Simulation summary

* CaZn2As2 (space group P-3m1, No. 164), conduction-band electrons: r2SCAN with spin–orbit coupling (remark: The undoped crystal's own electrons and holes change the coefficient by 10 μV/K or more up to 10¹⁸ per cm³ at 900 K, and the second set's often at heavier doping and lower temperature too. Those values hang on the gap, and on giving electrons and holes the same relaxation time. r2SCAN usually makes a gap too narrow. HSE06 gives these bands a gap of 1.18 eV) peak thermoelectric power factor per relaxation time at 300 K for a thermopower magnitude of 100 μV/K or more 14 ×10¹⁰ W/(m K² s)
* Ge3AsP2 (space group C2/m, No. 12), conduction-band electrons: r2SCAN with spin–orbit coupling (remark: The undoped crystal's own electrons and holes change the coefficient by 10 μV/K or more up to 10¹⁹ per cm³ at 900 K, and the second set's often at heavier doping and lower temperature too. Those values hang on the gap, and on giving electrons and holes the same relaxation time. r2SCAN usually makes a gap too narrow. HSE06 gives these bands a gap of 1.07 eV) peak thermoelectric power factor per relaxation time at 300 K for a thermopower magnitude of 100 μV/K or more 22 ×10¹⁰ W/(m K² s)
* Y2TeO6 (space group P2_12_12_1, No. 19), conduction-band electrons: r2SCAN with spin–orbit coupling largest ratio of power factor to scattering time at 300 K 3.0 ×10¹⁰ W/(m K² s), largest ratio of power factor to scattering time at 600 K 7.7 ×10¹⁰ W/(m K² s), largest ratio of power factor to scattering time at 900 K 11 ×10¹⁰ W/(m K² s)
* Ag3(SeO4)F (space group P-43m, No. 215), holes: r2SCAN with spin–orbit coupling (remark: The undoped crystal's own electrons and holes change the coefficient by 10 μV/K or more up to 10¹⁸ per cm³ at 600 K and up to 10²⁰ at 900 K, and the second set's often at heavier doping and lower temperature too. Those values, of which some even have their sign reversed, hang on the gap, and on giving electrons and holes the same relaxation time. r2SCAN usually makes a gap too narrow. HSE06 gives these bands a gap of 1.97 eV) largest ratio of power factor to scattering time at 300 K 16 ×10¹⁰ W/(m K² s), largest ratio of power factor to scattering time at 600 K 40 ×10¹⁰ W/(m K² s), largest ratio of power factor to scattering time at 900 K 49 ×10¹⁰ W/(m K² s)
* Al2SeS2 (space group I4_1md, No. 109), holes: HSE06 with spin–orbit coupling largest ratio of power factor to scattering time at 300 K 13 ×10¹⁰ W/(m K² s), largest ratio of power factor to scattering time at 600 K 16 ×10¹⁰ W/(m K² s), largest ratio of power factor to scattering time at 900 K 18 ×10¹⁰ W/(m K² s)
* GaTe (space group R3m, No. 160), conduction-band electrons: HSE06 with spin–orbit coupling peak thermoelectric power factor per relaxation time at 600 K for a thermopower magnitude of 100 μV/K or more 22 ×10¹⁰ W/(m K² s), peak thermoelectric power factor per relaxation time at 900 K for a thermopower magnitude of 100 μV/K or more 48 ×10¹⁰ W/(m K² s)
* SnF4 (space group I4/mmm, No. 139), conduction-band electrons: HSE06 with spin–orbit coupling largest ratio of power factor to scattering time at 300 K 3.2 ×10¹⁰ W/(m K² s), largest ratio of power factor to scattering time at 600 K 8.8 ×10¹⁰ W/(m K² s), largest ratio of power factor to scattering time at 900 K 16 ×10¹⁰ W/(m K² s)
* AlSiSe3 (space group P-31m, No. 162), holes: HSE06 with spin–orbit coupling largest ratio of power factor to scattering time at 300 K 24 ×10¹⁰ W/(m K² s), largest ratio of power factor to scattering time at 600 K 39 ×10¹⁰ W/(m K² s), largest ratio of power factor to scattering time at 900 K 48 ×10¹⁰ W/(m K² s)
* Ba3CaSb2O9 (space group C2/c, No. 15), conduction-band electrons: HSE06 with spin–orbit coupling largest ratio of power factor to scattering time at 300 K 2.7 ×10¹⁰ W/(m K² s), largest ratio of power factor to scattering time at 600 K 7.4 ×10¹⁰ W/(m K² s), largest ratio of power factor to scattering time at 900 K 12 ×10¹⁰ W/(m K² s)
* YSnF7 (space group P2_1/c, No. 14), conduction-band electrons: HSE06 with spin–orbit coupling largest ratio of power factor to scattering time at 300 K 3.4 ×10¹⁰ W/(m K² s), largest ratio of power factor to scattering time at 600 K 9.6 ×10¹⁰ W/(m K² s), largest ratio of power factor to scattering time at 900 K 15 ×10¹⁰ W/(m K² s)
* BaAu2Te2 (space group I4_1/amd, No. 141), conduction-band electrons: r2SCAN with spin–orbit coupling largest ratio of power factor to scattering time at 300 K 6.3 ×10¹⁰ W/(m K² s), largest ratio of power factor to scattering time at 600 K 17 ×10¹⁰ W/(m K² s), largest ratio of power factor to scattering time at 900 K 30 ×10¹⁰ W/(m K² s)
* Re4Si7 (space group Cm), holes: HSE06 with spin–orbit coupling largest ratio of power factor to scattering time at 300 K 6.2 ×10¹⁰ W/(m K² s), largest ratio of power factor to scattering time at 600 K 15 ×10¹⁰ W/(m K² s), largest ratio of power factor to scattering time at 900 K 21 ×10¹⁰ W/(m K² s)
* Sr2CaTeO6 (space group P2_1/c, No. 14), conduction-band electrons: HSE06 with spin–orbit coupling peak thermoelectric power factor per relaxation time at 600 K for a thermopower magnitude of 100 μV/K or more 7.6 ×10¹⁰ W/(m K² s), peak thermoelectric power factor per relaxation time at 900 K for a thermopower magnitude of 100 μV/K or more 15 ×10¹⁰ W/(m K² s)
* La3SiN4F (space group Pnma, No. 62), holes: r2SCAN with spin–orbit coupling largest ratio of power factor to scattering time at 300 K 14 ×10¹⁰ W/(m K² s), largest ratio of power factor to scattering time at 600 K 22 ×10¹⁰ W/(m K² s), largest ratio of power factor to scattering time at 900 K 24 ×10¹⁰ W/(m K² s)
* CaTe2O5 (space group P2_1/c, No. 14), holes: r2SCAN with spin–orbit coupling (remark: The holes are so heavy that they may hop rather than move in bands, which the calculation assumes) largest ratio of power factor to scattering time at 300 K 5.7 ×10¹⁰ W/(m K² s)
* AlF3 (space group Cmcm, No. 63), holes: r2SCAN with spin–orbit coupling (remark: The holes are so heavy that they may hop rather than move in bands, which the calculation assumes) largest ratio of power factor to scattering time at 300 K 14 ×10¹⁰ W/(m K² s), largest ratio of power factor to scattering time at 600 K 24 ×10¹⁰ W/(m K² s), largest ratio of power factor to scattering time at 900 K 27 ×10¹⁰ W/(m K² s)
* 2H-WSe2, holes: HSE06 with spin–orbit coupling largest ratio of power factor to scattering time at 300 K 11 ×10¹⁰ W/(m K² s), largest ratio of power factor to scattering time at 600 K 25 ×10¹⁰ W/(m K² s), largest ratio of power factor to scattering time at 900 K 38 ×10¹⁰ W/(m K² s)
* La2TiO5 (space group Pnma), electrons: r2SCAN with spin–orbit coupling largest ratio of power factor to scattering time at 300 K 9.1 ×10¹⁰ W/(m K² s), largest ratio of power factor to scattering time at 600 K 15 ×10¹⁰ W/(m K² s), largest ratio of power factor to scattering time at 900 K 20 ×10¹⁰ W/(m K² s)
* CuCd2InS4 (space group I-42m, No. 121), holes: HSE06 with spin–orbit coupling largest ratio of power factor to scattering time at 300 K 17 ×10¹⁰ W/(m K² s), largest ratio of power factor to scattering time at 600 K 43 ×10¹⁰ W/(m K² s), largest ratio of power factor to scattering time at 900 K 63 ×10¹⁰ W/(m K² s)
* Ge2SeS (space group R3m, No. 160), conduction-band electrons: r2SCAN with spin–orbit coupling (remark: The undoped crystal's own electrons and holes change the coefficient by 10 μV/K or more up to 10¹⁹ per cm³ at 600 K and up to 10¹⁹ at 900 K, and the second set's often at heavier doping and lower temperature too. Those values hang on the gap, and on giving electrons and holes the same relaxation time. r2SCAN usually makes a gap too narrow. HSE06 gives these bands a gap of 0.64 eV) largest ratio of power factor to scattering time at 300 K 16 ×10¹⁰ W/(m K² s), largest ratio of power factor to scattering time at 600 K 42 ×10¹⁰ W/(m K² s), largest ratio of power factor to scattering time at 900 K 71 ×10¹⁰ W/(m K² s)
* CrGa4 (space group Im-3m), electrons: r2SCAN with spin–orbit coupling (remark: The undoped crystal's own electrons and holes change the coefficient by 10 μV/K or more up to 10²⁰ per cm³ at 300 K, up to 10²⁰ at 600 K and up to 10²⁰ at 900 K, and the second set's often at heavier doping and lower temperature too. Those values, of which some even have their sign reversed, hang on the overlap, and on giving electrons and holes the same relaxation time. HSE06 gives these bands no gap) largest ratio of power factor to scattering time at 300 K 3.6 ×10¹⁰ W/(m K² s), largest ratio of power factor to scattering time at 600 K 11 ×10¹⁰ W/(m K² s), largest ratio of power factor to scattering time at 900 K 20 ×10¹⁰ W/(m K² s)
* Ba5Bi2OSe (space group P4/mmm), holes: r2SCAN with spin–orbit coupling (remark: The undoped crystal's own electrons and holes change the coefficient by 10 μV/K or more up to 10¹⁸ per cm³ at 600 K and up to 10¹⁹ at 900 K, and the second set's often at heavier doping and lower temperature too. Those values hang on the gap, and on giving electrons and holes the same relaxation time. r2SCAN usually makes a gap too narrow. HSE06 gives these bands a gap of 0.44 eV) largest ratio of power factor to scattering time at 300 K 3.3 ×10¹⁰ W/(m K² s), largest ratio of power factor to scattering time at 600 K 6.5 ×10¹⁰ W/(m K² s), largest ratio of power factor to scattering time at 900 K 9.2 ×10¹⁰ W/(m K² s)
* AgAlGeS4 (space group I-4), electrons: r2SCAN with spin–orbit coupling largest ratio of power factor to scattering time at 300 K 19 ×10¹⁰ W/(m K² s), largest ratio of power factor to scattering time at 600 K 34 ×10¹⁰ W/(m K² s), largest ratio of power factor to scattering time at 900 K 38 ×10¹⁰ W/(m K² s)
* Hf2ZrPt4Sb4 (space group I-42m, No. 121), holes: r2SCAN with spin–orbit coupling (remark: The undoped crystal's own electrons and holes change the coefficient by 10 μV/K or more up to 10¹⁸ per cm³ at 900 K, and the second set's often at heavier doping and lower temperature too. Those values hang on the gap, and on giving electrons and holes the same relaxation time. HSE06 gives these bands a gap of 1.33 eV) largest ratio of power factor to scattering time at 300 K 13 ×10¹⁰ W/(m K² s), largest ratio of power factor to scattering time at 600 K 33 ×10¹⁰ W/(m K² s), largest ratio of power factor to scattering time at 900 K 46 ×10¹⁰ W/(m K² s)